- Mg2CdV2O8 in P21/c: r2SCAN meta-GGA magnetic moment 0.00 μB per formula unit